First-principles data

Within r2SCAN, a (0001)-oriented surface of hexagonal GaMnPt (space group #194) (a half-occupied layer of Mn termination above PtGa) is found to have an outer atoms move out from slab middle (Mn) of -0.28 Å.
Within r2SCAN, the (31-1) surface of BaC2 (space group C2/c) (ending in BaC2 over BaC2) is found to have an outer atoms move out from slab middle (Ba) of -0.11 Å.
A (10-11)-oriented surface of scandium carbide (Sc₃C) (space group #166) (a half-occupied layer of Sc termination above Sc and C) was studied in r2SCAN, where its outer atoms move out from slab middle (Sc) equals -0.41 Å.
A (100)-oriented surface of vanadium molybdenum oxide (VMo₂O₆) (space group #136) (3 O termination above VMo₂) was studied in r2SCAN, where its outer atoms move out from slab middle (O) equals 0.11 Å.
A (001)-oriented surface of Y-Au compound YAu₂ (space group #139) (Au termination above Y) was studied in r2SCAN, where its outer atoms move out from slab middle (Au) equals -0.02 Å.
Within r2SCAN, a (100)-oriented surface of Cu-Hf-In compound Cu₂HfIn (space group #225) (a half-occupied layer of Cu termination above HfIn) is found to have an outer atoms move out from slab middle (Cu) of -0.24 Å.
Within r2SCAN, a (001)-oriented surface of holmium palladium arsenide (HoPdAs) (space group #62) (Pd termination above As) is found to have an outer atoms move out from slab middle (Pd) of -0.27 Å.
A (0001)-oriented surface of CN₄Ti₅ (space group #166) (a half-occupied layer of Ti termination above N, Ti, N and Ti) was studied in r2SCAN, where its outer atoms move out from slab middle (Ti) equals -0.27 Å.
Within r2SCAN, the (010) surface of Cu2AlS3 (space group Imm2) (ending in CuS over AlS) is found to have an outer atoms move out from slab middle (S) of 0.11 Å and an outer atoms move out from slab middle (Cu) of -0.50 Å.
The (11-1) surface of Ca5Si2N6 (space group C2/m) (ending in Ca (out of CaN) over N (out of CaN) and Si) was studied in r2SCAN, where its outer atoms move out from slab middle (Ca) equals -0.16 Å.
A (100)-oriented surface of barium hafnium oxide (Ba₃Hf₂O₇) (space group #139) (Ba₃Hf₂O₇ termination above Ba₃Hf₂O₇) was studied in r2SCAN, where its outer atoms move out from slab middle (Ba) equals -0.13 Å and its outer atoms move out from slab middle (Hf) equals -0.14 Å.
Within r2SCAN, the (001) surface of SrMgSi (space group Pnma) (ending in Sr over Si) is found to have an outer atoms move out from slab middle (Sr) of 0.09 Å.
A (001)-oriented surface of thorium rhodium boride (ThRh₄B₄) (space group #137) (a half-occupied layer of Th termination above Rh₂B₂) was studied in r2SCAN, where its outer atoms move out from slab middle (Th) equals -0.29 Å.
Within r2SCAN, a (0001)-oriented surface of Mg-Sn compound Mg₃Sn (space group #194) (Mg₃Sn termination above Mg₃Sn) is found to have an outer atoms move out from slab middle (Mg) of -0.02 Å and an outer atoms move out from slab middle (Sn) of -0.05 Å.
Within r2SCAN, a (20-1)-oriented surface of tantalum vanadium carbide (Ta₂VC₂) (space group #12) (Ta₂C₂ termination above V) is found to have an outer atoms move out from slab middle (C) of 0.15 Å and an outer atoms move out from slab middle (Ta) of -0.10 Å.
The (10-10) surface of C40 TaGe2 (space group P6422) (ending in half a plane of Ta over 2 Ge) was studied in r2SCAN, where its outer atoms move out from slab middle (Ta) equals -0.46 Å.
Within r2SCAN, a (10-10)-oriented surface of tantalum gallium carbide (Ta₃GaC₂) (space group #194) (0.5 Ga (out of TaGa) termination above Ta (out of TaC), C (out of TaC), TaGa₀.₅ (out of TaGa) and TaC) is found to have an outer atoms move out from slab middle (Ga) of -0.15 Å.
Within r2SCAN, a (011)-oriented surface of beta-BaO₆P₂ (BaO termination above PO₂) is found to have an outer atoms move out from slab middle (O) of 0.00 Å and an outer atoms move out from slab middle (Ba) of -0.48 Å.
The (10-10) surface of LiNbO2 (space group P63/mmc) (ending in Nb (out of NbO2) over 2 O (out of NbO2) and 2 Li) was studied in r2SCAN, where its outer atoms move out from slab middle (Nb) equals -0.11 Å.
Within r2SCAN, a (010)-oriented surface of Ag₂N₄O₈Pd (space group #14) (Ag termination above O (out of NO₂), O, NO (out of NO₂), N, O and Pd) is found to have an outer atoms move out from slab middle (Ag) of -0.34 Å.
A (001)-oriented surface of S₃Sc₆Se₂ (space group #12) (a half-occupied layer of Se termination above 3 Sc) was studied in r2SCAN, where its outer atoms move out from slab middle (Se) equals 0.06 Å.
The (100) surface of BaInNbO5 (space group C2/c) (ending in O over O and BaInNbO) was studied in r2SCAN, where its outer atoms move out from slab middle (O) equals -0.51 Å.
A (101)-oriented surface of magnesium mercury cadmium selenide (MgHgCd₂Se₄) (space group #121) (a half-occupied layer of Hg termination above Se) was studied in r2SCAN+rVV10, where its outer atoms move out from slab middle (Hg) equals -1.20 Å.
A (100)-oriented surface of CsCl-type PdZr (a half-occupied layer of Pd termination above Zr) was studied in r2SCAN, where its outer atoms move out from slab middle (Pd) equals -0.23 Å.
Within r2SCAN, the (110) surface of Mg2SiO4 (space group Fd-3m) (ending in half a plane of MgO2 over MgSiO2) is found to have an outer atoms move out from slab middle (Mg) of 0.06 Å.
A (31-1)-oriented surface of barium strontium calcium selenide (BaSrCa₂Se₄) (space group #10) (BaSrCa₂Se₄ termination above BaSrCa₂Se₄) was studied in r2SCAN+rVV10, where its outer atoms move out from slab middle (Se) equals 0.00 Å, its outer atoms move out from slab middle (Ba) equals 0.13 Å and its outer atoms move out from slab middle (Sr) equals -0.12 Å.
A (100)-oriented surface of Na-Au-In compound NaAuIn₂ (space group #63) (NaAuIn₂ termination above NaAuIn₂) was studied in r2SCAN, where its outer atoms move out from slab middle (Na) equals -0.02 Å, its outer atoms move out from slab middle (Au) equals -0.20 Å and its outer atoms move out from slab middle (In) equals 0.07 Å.
Within r2SCAN, a (001)-oriented surface of Tl₂Zn(SO₄)₂·6H₂O (space group #14) (H (out of OH₂) termination above a half-occupied layer of H, OH (out of OH₂), 2 O, H, Tl, O, SH, O, O, H, ZnO₂, H, O, O, SH, O, Tl, H, 2 O, OH₂, 2 H, OH₂ and 2 O) is found to have an outer atoms move out from slab middle (H) of -0.98 Å.
A (010)-oriented surface of lanthanum magnesium zinc sulfide (La₂MgZnS₅) (space group #36) (S termination above Mg) was studied in r2SCAN, where its outer atoms move out from slab middle (S) equals 0.10 Å.
Within r2SCAN, the (100) surface of Sr4AlNbO8 (space group P21/c) (ending in Sr over O) is found to have an outer atoms move out from slab middle (Sr) of -0.10 Å.
Within r2SCAN, the (001) surface of SmAsS (space group Pnma) (ending in As over SmS) is found to have an outer atoms move out from slab middle (As) of -0.18 Å.
Within r2SCAN, a (10-10)-oriented surface of rubidium niobium fluoride (Rb₂NbF₆) (space group #164) (RbF termination above 2 F) is found to have an outer atoms move out from slab middle (F) of -0.03 Å and an outer atoms move out from slab middle (Rb) of -0.26 Å.